Calculations on Sr5Au2Bi [I4/mcm] with r2SCAN yield a resistivity times mean free path along worst axis of 49.1 ×10⁻¹⁶ Ω m² and a spin polarisation of current of 11 %.
With PBEsol, we obtain for CoCuAl [No. 156] a bulk modulus of 144 GPa.
Calculations on a Te-on-Ga antisite defect (Te_Ga) in BiGaTeO6 [No. 149] (in the growth that favours it most) with r2SCAN with HSE06 band edges (remark: further charges may be stable) yield a formation energy with Fermi level in mid gap of 1.80 eV.
Calculations on Ta3Pd7Au2 [I4/mmm] with r2SCAN yield a computed band gap with spin-orbit coupling of 0.00 eV.
Calculations on HfTi2AlB [No. 123] with BEEF-vdW yield a computed band gap of 0.00 eV.
Calculations on Ba3SrNb2O9 [No. 164] with r2SCAN (remark: without LO-TO splitting) yield a highest zone-center phonon frequency of 830 cm-1.
Calculations on ScPd4Sn [No. 12] with r2SCAN (remark: metallic, and in good metals electrons carry most of the heat) yield a bulk over shear modulus of 4.28, a longitudinal sound speed of 4.42 km/s, a transverse sound speed of 1.86 km/s, a mean sound speed of 2.11 km/s, a Debye temperature of 247 K and a minimum lattice thermal conductivity of 0.70 W/(m K).
With r2SCAN, we obtain for the MgP2O6 (1 1 -1) surface [No. 15] a surface energy of 0.83 J/m2.
Calculations on Hf3V2In3 [Immm] with r2SCAN yield a formation energy of -0.05 eV/atom.
With BEEF-vdW, we obtain for CaZnGa2Al [No. 119] a lowest optical phonon at the zone centre (negative if imaginary) of 66.34 cm⁻¹.
Calculations on Na2ZnHfSeS3 [No. 8] with PBEsol yield a lowest optical phonon at the zone centre (negative if imaginary) of 59.02 cm⁻¹, a mean electronic relative permittivity of 4.511 and a long-wavelength refractive index (mean over directions) of 2.124.
With r2SCAN, we obtain for ZrTi2Ni9 [No. 160] a mean Bader basin volume (Zr) of 11.7 Å³, a mean Bader basin volume (Ti) of 9.1 Å³ and a mean Bader basin volume (Ni) of 12.5 Å³.